Computed values

r2SCAN predicts that RhTi$_2$Si$_2$ (P4/mbm) has an absorptive part of the interband relative permittivity at 0.5 eV of 17, an absorptive part of the interband relative permittivity at 0.75 eV of 32, an absorptive part of the interband relative permittivity at 1 eV of 28, an absorptive part of the interband relative permittivity at 1.25 eV of 28, an absorptive part of the interband relative permittivity at 1.5 eV of 24 and an absorptive part of the interband relative permittivity at 2 eV of 23.

r2SCAN predicts that Zn$_2$Pt$_2$MgSr (P$\bar{3}$m1) has an absorptive part of the interband relative permittivity at 0.5 eV of 52, an absorptive part of the interband relative permittivity at 0.75 eV of 50, an absorptive part of the interband relative permittivity at 1 eV of 39, an absorptive part of the interband relative permittivity at 1.25 eV of 22, an absorptive part of the interband relative permittivity at 1.5 eV of 11 and an absorptive part of the interband relative permittivity at 2 eV of 11.

r2SCAN gives Pd$_3$IrY$_2$Ge$_4$ (P$\bar{4}$m2) an absorptive part of the interband relative permittivity at 0.5 eV of 42, an absorptive part of the interband relative permittivity at 0.75 eV of 26, an absorptive part of the interband relative permittivity at 1 eV of 26, an absorptive part of the interband relative permittivity at 1.25 eV of 25, an absorptive part of the interband relative permittivity at 1.5 eV of 26 and an absorptive part of the interband relative permittivity at 2 eV of 13.

r2SCAN gives ThIrBC (P4/nmm) an absorptive part of the interband relative permittivity at 0.5 eV of 8.0, an absorptive part of the interband relative permittivity at 0.75 eV of 20, an absorptive part of the interband relative permittivity at 1 eV of 21, an absorptive part of the interband relative permittivity at 1.25 eV of 21, an absorptive part of the interband relative permittivity at 1.5 eV of 18 and an absorptive part of the interband relative permittivity at 2 eV of 17.

r2SCAN predicts that Pd$_7$La$_3$Ge$_4$ (C2/m) has an absorptive part of the interband relative permittivity at 0.5 eV of 73, an absorptive part of the interband relative permittivity at 0.75 eV of 45, an absorptive part of the interband relative permittivity at 1 eV of 30, an absorptive part of the interband relative permittivity at 1.25 eV of 23, an absorptive part of the interband relative permittivity at 1.5 eV of 21 and an absorptive part of the interband relative permittivity at 2 eV of 18.

r2SCAN gives Al$_2$Ni$_2$Y (I4/mmm) an absorptive part of the interband relative permittivity at 0.5 eV of 59, an absorptive part of the interband relative permittivity at 0.75 eV of 46, an absorptive part of the interband relative permittivity at 1 eV of 33, an absorptive part of the interband relative permittivity at 1.25 eV of 19, an absorptive part of the interband relative permittivity at 1.5 eV of 13 and an absorptive part of the interband relative permittivity at 2 eV of 14.

r2SCAN predicts that Rh$_2$Ce (Fd$\bar{3}$m) has an absorptive part of the interband relative permittivity at 3 eV of 19 and an absorptive part of the interband relative permittivity at 5 eV of 9.3.

r2SCAN predicts that Zn$_{10}$Mg$_2$Ca (Fmmm) has an absorptive part of the interband relative permittivity at 0.5 eV of 108, an absorptive part of the interband relative permittivity at 0.75 eV of 80, an absorptive part of the interband relative permittivity at 1 eV of 62, an absorptive part of the interband relative permittivity at 1.25 eV of 51, an absorptive part of the interband relative permittivity at 1.5 eV of 42 and an absorptive part of the interband relative permittivity at 2 eV of 25.

r2SCAN gives BiGa$_2$Pt$_2$ (I4/mmm) an absorptive part of the interband relative permittivity at 3 eV of 12 and an absorptive part of the interband relative permittivity at 5 eV of 8.1.

r2SCAN gives ZnAg$_2$Mg$_2$ (C2/m) an absorptive part of the interband relative permittivity at 3 eV of 7.6 and an absorptive part of the interband relative permittivity at 5 eV of 1.9.

r2SCAN gives tetragonal BaP2RhTi (I-4m2) an absorptive part of the interband relative permittivity at 0.5 eV of 15, an absorptive part of the interband relative permittivity at 0.75 eV of 19, an absorptive part of the interband relative permittivity at 1 eV of 17, an absorptive part of the interband relative permittivity at 1.25 eV of 13, an absorptive part of the interband relative permittivity at 1.5 eV of 11 and an absorptive part of the interband relative permittivity at 2 eV of 7.2.

r2SCAN predicts that Ru$_{12}$Sc$_2$Si$_7$ (P$\bar{6}$) has an absorptive part of the interband relative permittivity at 3 eV of 17 and an absorptive part of the interband relative permittivity at 5 eV of 9.5.

r2SCAN predicts that WCoB (P21/m) has an absorptive part of the interband relative permittivity at 3 eV of 21 and an absorptive part of the interband relative permittivity at 5 eV of 12.

r2SCAN gives Zr$_4$C$_3$P (P6$_3$/mmc) an absorptive part of the interband relative permittivity at 0.5 eV of 8.5, an absorptive part of the interband relative permittivity at 0.75 eV of 9.5, an absorptive part of the interband relative permittivity at 1 eV of 18, an absorptive part of the interband relative permittivity at 1.25 eV of 26, an absorptive part of the interband relative permittivity at 1.5 eV of 29 and an absorptive part of the interband relative permittivity at 2 eV of 12.

r2SCAN predicts that AlNi$_4$Si (Pmc2$_1$) has an absorptive part of the interband relative permittivity at 0.5 eV of 67, an absorptive part of the interband relative permittivity at 0.75 eV of 88, an absorptive part of the interband relative permittivity at 1 eV of 50, an absorptive part of the interband relative permittivity at 1.25 eV of 32, an absorptive part of the interband relative permittivity at 1.5 eV of 24 and an absorptive part of the interband relative permittivity at 2 eV of 17.

r2SCAN predicts that W$_2$Ba$_2$N$_5$ (C2/m) has an absorptive part of the interband relative permittivity at 3 eV of 4.0 and an absorptive part of the interband relative permittivity at 5 eV of 6.3.